DFT results

| formula | space group | theory | permittivity at 633 nm (ε1) | permittivity at 633 nm (ε2) |
|---|---|---|---|---|
| Sc3PtAu2 | No. 123 | r2SCAN | -4.2 | 5.1 |
| Pt2TeSe | No. 160 | r2SCAN+rVV10 | 2.5 | 23 |